Simulation summary

r2SCAN with spin–orbit coupling predicts that p-type transport in Mg2Ge2As3P [#5] has a (PF/τ)_max (300 K, abs(S) ≥ 100 μV/K) of 8.5 ×10¹⁰ W/(m K² s).

r2SCAN with spin–orbit coupling gives conduction electrons in KBa4Sb3O [#140] (remark: The undoped crystal's own electrons and holes change the coefficient by 10 μV/K or more up to 10¹⁸ per cm³ at 900 K, and the second set's often at heavier doping and lower temperature too. Those values hang on the gap, and on giving electrons and holes the same relaxation time. r2SCAN usually makes a gap too narrow. HSE06 gives these bands a gap of 1.59 eV) a max. power factor/τ (T = 300 K) of 44 ×10¹⁰ W/(m K² s), a max. power factor/τ (T = 600 K) of 59 ×10¹⁰ W/(m K² s) and a max. power factor/τ (T = 900 K) of 66 ×10¹⁰ W/(m K² s).

r2SCAN with spin–orbit coupling gives conduction electrons in Ag2HgGeSe2S2 [#42] (remark: The undoped crystal's own electrons and holes change the coefficient by 10 μV/K or more up to 10¹⁸ per cm³ at 600 K and up to 10¹⁹ at 900 K, and the second set's often at heavier doping and lower temperature too. Those values hang on the gap, and on giving electrons and holes the same relaxation time. r2SCAN usually makes a gap too narrow. HSE06 gives these bands a gap of 0.82 eV) a (PF/τ)_max (600 K, abs(S) ≥ 100 μV/K) of 2.7 ×10¹⁰ W/(m K² s) and a (PF/τ)_max (900 K, abs(S) ≥ 100 μV/K) of 5.8 ×10¹⁰ W/(m K² s).

r2SCAN with spin–orbit coupling predicts that p-type transport in Nb2FePdSn2 [#122] (remark: The undoped crystal's own electrons and holes change the coefficient by 10 μV/K or more up to 10¹⁹ per cm³ at 600 K and up to 10²⁰ at 900 K, and the second set's often at heavier doping and lower temperature too. Those values, of which some even have their sign reversed, hang on the gap, and on giving electrons and holes the same relaxation time. HSE06 gives these bands a gap of 0.81 eV) has a max. power factor/τ (T = 300 K) of 19 ×10¹⁰ W/(m K² s), a max. power factor/τ (T = 600 K) of 45 ×10¹⁰ W/(m K² s) and a max. power factor/τ (T = 900 K) of 66 ×10¹⁰ W/(m K² s).

r2SCAN with spin–orbit coupling gives conduction electrons in Ca5Si3 [#140] (remark: The undoped crystal's own electrons and holes change the coefficient by 10 μV/K or more up to 10²⁰ per cm³ at 300 K, up to 10²⁰ at 600 K and up to 10²¹ at 900 K, and the second set's often at heavier doping and lower temperature too. Those values, of which some even have their sign reversed, hang on the overlap, and on giving electrons and holes the same relaxation time. r2SCAN can close a real gap. HSE06 gives these bands no gap) a max. power factor/τ (T = 300 K) of 2.6 ×10¹⁰ W/(m K² s), a max. power factor/τ (T = 600 K) of 8.3 ×10¹⁰ W/(m K² s) and a max. power factor/τ (T = 900 K) of 13 ×10¹⁰ W/(m K² s).

HSE06 with spin–orbit coupling gives holes in KB5O6(OH)4·2H2O [Aea2] (remark: The holes are so heavy that they may hop rather than move in bands, which the calculation assumes) a max. power factor/τ (T = 300 K) of 3.8 ×10¹⁰ W/(m K² s), a max. power factor/τ (T = 600 K) of 3.3 ×10¹⁰ W/(m K² s) and a max. power factor/τ (T = 900 K) of 3.2 ×10¹⁰ W/(m K² s).

HSE06 with spin–orbit coupling predicts that conduction electrons in hexagonal barium zirconium selenide has a (PF/τ)_max (300 K, abs(S) ≥ 100 μV/K) of 1.5 ×10¹⁰ W/(m K² s) and a (PF/τ)_max (600 K, abs(S) ≥ 100 μV/K) of 7.2 ×10¹⁰ W/(m K² s).

HSE06 with spin–orbit coupling gives conduction electrons in CdGeAsP [#24] a (PF/τ)_max (300 K, abs(S) ≥ 100 μV/K) of 1.1 ×10¹⁰ W/(m K² s) and a (PF/τ)_max (600 K, abs(S) ≥ 100 μV/K) of 2.9 ×10¹⁰ W/(m K² s).

HSE06 with spin–orbit coupling gives p-type transport in lanthanum indate (LaInO3) [#74] a max. power factor/τ (T = 300 K) of 14 ×10¹⁰ W/(m K² s), a max. power factor/τ (T = 600 K) of 43 ×10¹⁰ W/(m K² s) and a max. power factor/τ (T = 900 K) of 62 ×10¹⁰ W/(m K² s).

HSE06 with spin–orbit coupling gives conduction electrons in CuAuSe4 [#11] a (PF/τ)_max (900 K, abs(S) ≥ 100 μV/K) of 26 ×10¹⁰ W/(m K² s).

r2SCAN with spin–orbit coupling predicts that conduction electrons in Cu2CdGeSe2S2 [#42] (remark: The undoped crystal's own electrons and holes change the coefficient by 10 μV/K or more up to 10¹⁸ per cm³ at 600 K and up to 10¹⁹ at 900 K, and the second set's often at heavier doping and lower temperature too. Those values hang on the gap, and on giving electrons and holes the same relaxation time. r2SCAN usually makes a gap too narrow. HSE06 gives these bands a gap of 1.19 eV) has a (PF/τ)_max (300 K, abs(S) ≥ 100 μV/K) of 1.2 ×10¹⁰ W/(m K² s), a (PF/τ)_max (600 K, abs(S) ≥ 100 μV/K) of 3.5 ×10¹⁰ W/(m K² s) and a (PF/τ)_max (900 K, abs(S) ≥ 100 μV/K) of 18 ×10¹⁰ W/(m K² s).

HSE06 with spin–orbit coupling gives p-type transport in Cu2B2SeS3 [#5] a (PF/τ)_max (300 K, abs(S) ≥ 100 μV/K) of 6.7 ×10¹⁰ W/(m K² s).

HSE06 with spin–orbit coupling predicts that p-type transport in Ca3SbAs [#59] has a max. power factor/τ (T = 300 K) of 4.5 ×10¹⁰ W/(m K² s), a max. power factor/τ (T = 600 K) of 10 ×10¹⁰ W/(m K² s) and a max. power factor/τ (T = 900 K) of 15 ×10¹⁰ W/(m K² s).

r2SCAN with spin–orbit coupling gives conduction electrons in BiCuW2O8 [#2] (remark: The undoped crystal's own electrons and holes change the coefficient by 10 μV/K or more up to 10¹⁹ per cm³ at 900 K, and the second set's often at heavier doping and lower temperature too. Those values hang on the gap, and on giving electrons and holes the same relaxation time. r2SCAN usually makes a gap too narrow. HSE06 gives these bands a gap of 1.81 eV) a max. power factor/τ (T = 300 K) of 13 ×10¹⁰ W/(m K² s), a max. power factor/τ (T = 600 K) of 25 ×10¹⁰ W/(m K² s) and a max. power factor/τ (T = 900 K) of 29 ×10¹⁰ W/(m K² s).

HSE06 with spin–orbit coupling predicts that holes in Bi2MoO6 [Pca21] has a max. power factor/τ (T = 300 K) of 6.7 ×10¹⁰ W/(m K² s) and a max. power factor/τ (T = 600 K) of 12 ×10¹⁰ W/(m K² s).

HSE06 with spin–orbit coupling predicts that conduction electrons in Mg2SnGeN4 [#31] has a max. power factor/τ (T = 300 K) of 1.9 ×10¹⁰ W/(m K² s), a max. power factor/τ (T = 600 K) of 5.3 ×10¹⁰ W/(m K² s) and a max. power factor/τ (T = 900 K) of 9.5 ×10¹⁰ W/(m K² s).